DFT results

When the neutral Y vacancy in Sn<sub>2</sub>Al<sub>3</sub>RuY<sub>3</sub> (P-62m) (at the Y-rich extreme) is calculated with r2SCAN, the ΔE<sub>f</sub> without atomic relaxation is 3.80 eV and the total moment difference (final − initial) is 0.0 μB.
We ran r2SCAN on the neutral In vacancy in InPd (Pm-3m) (at the In-rich extreme) (remark: ends as Pd on In's site beside a vacancy of Pd) and found that its ΔE<sub>f</sub> without atomic relaxation is 1.70 eV and its total moment difference (final − initial) is 0.0 μB.
We ran r2SCAN on the neutral Ba vacancy in Zn<sub>2</sub>BaSi<sub>2</sub>O<sub>7</sub> (Cmcm) (at the Ba-rich extreme) and found that its ΔE<sub>f</sub> without atomic relaxation is 11.59 eV and its total moment difference (final − initial) is 2 μB.
We ran r2SCAN on the neutral O vacancy in Zn<sub>2</sub>Ge<sub>3</sub>O<sub>8</sub> (P4<sub>3</sub>32) (24e site (0.1, 0.14, 0.4), under O-rich conditions) and found that its ΔE<sub>f</sub> without atomic relaxation is 5.16 eV and its total moment difference (final − initial) is 0.0 μB.
We ran r2SCAN+rVV10 on the neutral Se vacancy in ordered Mg<sub>0.5</sub>Zn<sub>0.5</sub>Se (P-4m2) (at the Se-rich extreme) and found that its ΔE<sub>f</sub> without atomic relaxation is 4.68 eV and its total moment difference (final − initial) is 0.0 μB.
When the neutral Al vacancy in Al<sub>2</sub>MnCr<sub>2</sub>Mo (P4mm) (Wyckoff position 1b (0.5, 0.5, 0.18), in the Al-rich limit) is calculated with r2SCAN, the ΔE<sub>f</sub> without atomic relaxation is 3.02 eV and the total moment difference (final − initial) is -1.5 μB.
When the neutral Pd vacancy in GaPdMg (P-62m) (2d site at (1/3, 2/3, 0.5), Pd-rich limit) is calculated with r2SCAN, the ΔE<sub>f</sub> without atomic relaxation is 1.98 eV and the total moment difference (final − initial) is 0.0 μB.
When a neutral La vacancy in La8PTe4S3 (R-3m) (site 6c at 0 0 0.26, La-rich) is calculated with r2SCAN+rVV10, the ΔE<sub>f</sub> without atomic relaxation is 2.73 eV.
When the neutral P vacancy in chalcopyrite BeGeP<sub>2</sub> (at the P-rich extreme) is calculated with r2SCAN, the ΔE<sub>f</sub> without atomic relaxation is 3.33 eV and the total moment difference (final − initial) is 1 μB.
We ran r2SCAN on the neutral Zn vacancy in ZnBa<sub>3</sub>Sb<sub>2</sub>O<sub>9</sub> (P6<sub>3</sub>/mmc) (at the Zn-rich extreme) and found that its ΔE<sub>f</sub> without atomic relaxation is 7.78 eV.
When the neutral P vacancy in SrAl<sub>2</sub>P<sub>2</sub>O<sub>8</sub>F<sub>2</sub> (P2<sub>1</sub>2<sub>1</sub>2<sub>1</sub>) (4a position, fractional coordinates 0.03, 0.53, 0.5, phosphorus-rich environment) is calculated with r2SCAN, the ΔE<sub>f</sub> without atomic relaxation is 17.15 eV and the total moment difference (final − initial) is 1 μB.
We ran r2SCAN on the neutral O vacancy in δ-WO<sub>3</sub> (Wyckoff position 2i (0.28, 0.49, 0.99), O-rich limit) and found that its ΔE<sub>f</sub> without atomic relaxation is 6.26 eV and its total moment difference (final − initial) is 0.0 μB.